At the r2SCAN meta-GGA level, tetragonal CrCoPt₂ (I4/mmm, #139) shows a resistivity times mean free path along worst axis of 16.4 ×10⁻¹⁶ Ω m².

At the r2SCAN meta-GGA level, tetragonal MgNb₂Pd₉ (P4/mmm, #123) shows a states at the Fermi level of 0.23 per eV per atom.

At the r2SCAN meta-GGA level, Sr2Ge (P63/mmc) shows a states at the Fermi level of 0.042 per eV per atom.

At the r2SCAN meta-GGA level, tetragonal MgGaAl₂ (P4/mmm, #123) shows a nearest neighbours (Al–Al) of 2.88 Å and a nearest neighbours (Mg–Ga) of 2.88 Å.

At the r2SCAN meta-GGA level, cubic HfVRhAl (F4̄3m, #216) shows a volume of 15.8 Å³ per atom.

At the SevenNet-l3i5 (machine-learned potential) level, Gd6Cu2ZnAg3 (I4mm) shows an elastic constant C44 of 23.66 GPa, a Poisson's ratio (Hill average) of 0.347, a longitudinal speed of sound in a polycrystal of 3.287 km/s, a transverse speed of sound in a polycrystal of 1.592 km/s and an elastic Debye temperature of 185.6 K.

At the r2SCAN+rVV10 level, triclinic C₁₈H₁₅Cl₃PSb (P1̄, #2) shows an energy above hull of 150 meV/atom, a cohesive energy of 4.95 eV/atom, a density of 1.79 g/cm³ and a formation energy with spin-orbit coupling of -0.102 eV/atom.

At the r2SCAN meta-GGA level, hexagonal La₃Pd₂PtSn₃ (P6̄2m, #189) shows a volume of 24.0 Å³ per atom.